| Compound | Symmetry | Method | Result |
|---|---|---|---|
| YHCl | R-3m | vdW-DF-cx | unit cell volume (hexagonal axes) 329.4 Å³; number of atoms in the cell 18 |
| TiSn3O6 | P4/mmm | SevenNet-0 (machine-learned potential) | volume of the conventional unit cell 131.6 Å³; number of formula units Z 1 |